With r2SCAN, we obtain for L21 Pd2ZrAl a unit-cell volume (Z = 4) of 266.1 Å³.
With r2SCAN, we obtain for hexagonal Ni5Ir in #189 a cell volume V (6 atoms) of 67.62 Å³ and a volume per atom of 11.27 Å³.
Calculations on triclinic Zn3P2O8 in #2 with MACE-MPA-0 (machine-learned potential) yield a unit cell volume (Z = 1) of 153.2 Å³.
Calculations on tetragonal Na3TbHfO5 in #129 with r2SCAN yield a cell volume V (20 atoms) of 286.0 Å³.
With r²SCAN+U, we obtain for Ag2Fe3O2F7 in Ima2 a conventional cell volume (56 atoms) of 715.7 Å³.
Calculations on monoclinic Hf2SnSe5Te in #8 with rVV10 yield a unit-cell volume (Z = 2) of 499.1 Å³ and a volume per atom of 27.73 Å³.
With r2SCAN, we obtain for Nb4VCrMn6 in I4/mmm a unit cell volume of 318.0 Å³, a number of atoms in the cell of 24 and a volume per atom of 13.25 Å³.
Calculations on orthorhombic CaAuZn2 in #63 with r2SCAN yield a unit cell volume (16 atoms) of 310.4 Å³ and a volume per atom of 19.40 Å³.
With r2SCAN, we obtain for orthorhombic NaHS in #40 a volume of the unit cell (12 atoms) of 264.4 Å³.
Calculations on tetragonal KInGe4Se6S4 in #82 with r²SCAN+rVV10 yield a unit-cell volume (Z = 2) of 1088 Å³ and a volume per atom of 33.99 Å³.
With LDA, we obtain for Si7Ge in P-43m a unit cell volume of 160.3 Å³ and a number of formula units Z of 1.
With r2SCAN, we obtain for hexagonal Sc2BiAs in #194 a cell volume of 190.0 Å³, a number of atoms in the cell of 8 and a volume per atom of 23.75 Å³.